Calculated properties

Formula, Symmetry, Theory, Remark, Result
Y4InSnC2, "P-6m2, No. 187", DFT (r2SCAN), -, conventional cell volume 182.1 Å³; number of atoms in the cell 8
Cs2BaBr4, "I-42d, No. 122", DFT (r2SCAN), -, cell volume V (Z = 4) 1115 Å³; volume per atom 39.81 Å³
Mg3Al2O6, "R3m, No. 160", PBE+D3, -, "cell volume V (hexagonal axes, 33 atoms) 354.3 Å³; volume per atom 10.74 Å³"
NbMo, C2/m, optPBE-vdW, -, cell volume V (Z = 6) 203.3 Å³; volume per atom 16.94 Å³
Au4Al3, "I4/mmm, No. 139", hybrid DFT (HSE06), -, unit cell volume 230.1 Å³; number of formula units Z 2; volume per atom 16.44 Å³
Pt2B, "P63/mmc, No. 194", DFT (LDA), -, unit cell volume (6 atoms) 74.19 Å³; volume per atom 12.37 Å³
Ba4TbPd3O12, C2/m, DFT (r2SCAN), -, volume of the conventional unit cell 594.0 Å³; number of atoms in the cell 40
SnGeN2, "Ima2, No. 46", PET-OMAD-S (machine-learned potential), -, unit-cell volume 220.9 Å³; number of atoms in the cell 16
GaAlSb2, "R3m, No. 160", PW91, -, volume of the unit cell (hexagonal axes) 361.3 Å³; number of formula units Z 3; volume per atom 30.11 Å³
NiPd2Se4, "C2/m, No. 12", DFT (r2SCAN), -, volume of the unit cell (14 atoms) 257.5 Å³
Ti2W3, C2/m, AM05, -, conventional cell volume (Z = 2) 157.0 Å³
In3Al4P4As3, "R3m, No. 160", MS1, -, unit cell volume (hexagonal axes) 1006 Å³; number of atoms in the cell 42; volume per atom 23.95 Å³
fcc copper, -, revTPSS, -, conventional cell volume 44.79 Å³; number of atoms in the cell 4
Y3Au, Pnma, DFT (r2SCAN), -, unit cell volume (16 atoms) 465.4 Å³
Ba2Co2In, "C2, No. 5", DFT-PBE, -, volume of the unit cell (Z = 4) 535.0 Å³
La2Ga3Ge, P-6m2, DFT (r2SCAN), -, volume of the unit cell 141.3 Å³; number of atoms in the cell 6
Y5O7, "C2/m, No. 12", hybrid DFT (HSE06), -, volume of the unit cell 325.4 Å³; number of atoms in the cell 24
rock-salt barium oxide, -, PBE+D3, -, cell volume 172.3 Å³; number of atoms in the cell 8
Zn2Pd3, Fmmm, DFT (r2SCAN), -, unit-cell volume (20 atoms) 283.8 Å³
NbTaAl, "P63/mmc, No. 194", mBEEF, -, volume of the unit cell 99.87 Å³; number of formula units Z 2
Cd5STe4, "C2/m, No. 12", PET-MAD-S 1.6 (machine-learned potential), -, conventional cell volume 535.5 Å³; number of formula units Z 2; volume per atom 26.77 Å³
InTaSe2, "P-6m2, No. 187", DFT (r2SCAN), -, cell volume V 95.48 Å³; number of atoms in the cell 4
Cd3ZnSe4, "P-43m, No. 215", CHGNet 0.3.0 (machine-learned potential), -, cell volume (8 atoms) 225.5 Å³; volume per atom 28.18 Å³
Nb5CuSn3, "P63/mcm, No. 193", BEEF-vdW, -, conventional cell volume (Z = 2) 336.6 Å³
PtAg3, "I4/mmm, No. 139", BLYP, -, cell volume V (Z = 2) 147.6 Å³
PtSnTe, "P213, No. 198", DFT (r2SCAN), -, cell volume 280.3 Å³; number of formula units Z 4
MnSnN2, "Pna21, No. 33", DFT (r2SCAN), -, cell volume 225.0 Å³; number of atoms in the cell 16
Ca2InCuP2, P-6m2, vdW-DF2, doubtful: it relaxed to a cell whose proportions differ from the given one's by over 8%, conventional cell volume (Z = 1) 141.7 Å³; volume per atom 23.62 Å³
LaCoO3 (lanthanum cobaltite), "R-3c, No. 167", MACE-MPA-0 (machine-learned potential), -, "cell volume (hexagonal axes, Z = 6) 359.0 Å³; volume per atom 11.97 Å³"
K2Si2O5·10H2O, "C2, No. 5", r²SCAN+rVV10, -, volume of the conventional unit cell 638.8 Å³; number of formula units Z 2; volume per atom 8.190 Å³
CaRhF6, "P312, No. 149", DFT (r2SCAN), -, volume of the unit cell 114.6 Å³; number of formula units Z 1
Ta2WRu2, "I4mm, No. 107", PET-OMat-S (machine-learned potential), -, unit cell volume 161.5 Å³; number of formula units Z 2; volume per atom 16.15 Å³